1. Hf2SSe2Te [P3m1]: HSE06+D3(BJ) calculated band gap 0.00 eV
2. SrCaCoN₂ [C2/m, No. 12]: hybrid DFT (HSE06) calculated band gap 1.85 eV
3. Hf₂ON₂ [P1, No. 1]: hybrid DFT (HSE06) calculated band gap 2.04 eV
4. Al₃Bi₂SbO₆ [C2/m, No. 12]: TM calculated band gap 0.00 eV
5. LiHgBi [Pnma, No. 62]: r2SCAN+D4 calculated band gap 0.00 eV
6. SrAg₆Si₂ [P4/mmm, No. 123]: hybrid DFT (HSE06) calculated band gap 0.00 eV
7. ZnO [P3m1, No. 156], +2.4% biaxial strain parallel to (0001), zero out-of-plane strain: GW (G0W0 from HSE06) calculated band gap 2.82 eV; vs observed: unstrained ZnO (P63mc): band gap = 3.44 eV
8. Hf₃GeN [Cmcm, No. 63]: DFT (r2SCAN) calculated band gap 0.00 eV
9. Rb₂NaCu₂F₇ [I4/mmm, No. 139]: hybrid DFT (HSE06) calculated band gap 2.71 eV
10. Na₂ScCrS₄ [P2/m, No. 10]: hybrid DFT (HSE06) calculated band gap 2.37 eV
11. Nb2CS2 [R-3m], -0.8% uniaxial strain along [11-20]: vdW-DF2 calculated band gap 0.00 eV; vs observed: unstrained Nb2CS2 (MXene): band gap = 0 eV (a metal, no gap)
12. Rb₂GaNpCl₆ [P1̄, No. 2]: hybrid DFT (HSE06) calculated band gap 3.53 eV